Ta3W in Cmmm by r²SCAN → V/N 17 Å³ per atom
K₂SrSiO₄ in I4̄2m by r²SCAN → V/N 17 Å³ per atom
rock-salt calcium monoselenide by LDA → V/N 24 Å³ per atom
intermetallic Y₂RhIrIn₄ in Amm2 by r²SCAN → V/N 22 Å³ per atom